Formula, Symmetry, Functional, Drude plasma energy ħΩ_p [eV], Root-mean-square Fermi velocity [×10⁵ m/s], Product of resistivity and mean free path [×10⁻¹⁶ Ω m²], Minimum plasma frequency [eV], Largest principal value of ω_p [eV], ρλ product along the best axis [×10⁻¹⁶ Ω m²]
Sc₄AuSnN₂ (scandium gold tin nitride), "P6̄m2, #187", r2SCAN meta-GGA, 3.36, 4.47, 21.0, 1.21, 4.03, 14.9
BiAs₃ (bismuth arsenide), "R3̄m, #166", r²SCAN+rVV10, 2.05, 5.85, 73.0, 2.03, 2.09, 71.1
Y-Mg-Ag compound Y₂MgAg₅, "I4/mmm, #139", r2SCAN meta-GGA, 4.57, 6.04, 15.4, 4.04, 4.82, 14.2
RbPtP (rubidium platinum phosphide), "P6̄m2, #187", r²SCAN+rVV10, 5.87, 6.88, 11.3, 0.57, 7.17, 7.63
NaCu4Sb2, R-3m, r2SCAN meta-GGA, 4.42, 7.66, 20.9, 0.57, 5.40, 14.1
Tl3Pu2Br8, C2/m, r²SCAN+U, 0.40, 0.81, 261, 0.02, 0.69, 89.4
Mo-Mn-Ir compound MoMnIr₆, "P4/mmm, #123", r2SCAN meta-GGA, 5.25, 5.02, 10.0, 4.57, 5.56, 9.07
Nb4MoMn, P4/mmm, r2SCAN meta-GGA, 6.25, 6.47, 8.61, 4.60, 6.93, 6.99
AgCe₂P₂N, "C2/m, #12", r2SCAN meta-GGA, 0.32, 0.26, 139, 0.22, 0.43, 87.0
Ni₂GaSe₃ (nickel gallium selenide), "Cc, #9", r2SCAN meta-GGA, 0.29, 1.14, 719, 0.24, 0.37, 480
Th₂Ni₂Te (thorium nickel telluride), "C2/m, #12", r2SCAN meta-GGA, 1.36, 2.36, 68.0, 1.21, 1.55, 58.6
Sr₂YTe₃ (strontium yttrium telluride), "C2/m, #12", r²SCAN+rVV10, 3.14, 5.86, 29.9, 2.94, 3.26, 27.8